Calculated properties

Calculations on WO(SO4)2 [P21/c] with r²SCAN + SOC yield a valence-band spin splitting Δv of 0.00 meV, a spin-splitting parameter α of the valence band of 0.00 eV Å, a spin splitting of the conduction band of 0.00 meV and a spin-splitting parameter α of the conduction band of 0.00 eV Å.